Simulation summary

[DFT-r2SCAN] Ni₃Co₂ [R3̄m]: L* = 84, a* (CIELAB colour) = 2, CIELAB b* = -1, colour coordinate C* (CIELAB) = 2
[r2SCAN+rVV10] ZnLi₂SiTe₄ [I4̄2m]: interband spacing to the next-higher band at the electron band edge = 1.18 eV, minimum energy spacing between the highest and second-highest valence bands near the band edge = 0.00 eV, hole effective mass in the lightest direction = 0.66 m_e, hole effective mass in the heaviest direction = 4.89 m_e, depth of the highest opposite-spin valence state below the valence band maximum = 0.00 eV, separation ΔE between the top valence band and the next lower band at the hole band edge = 0.32 eV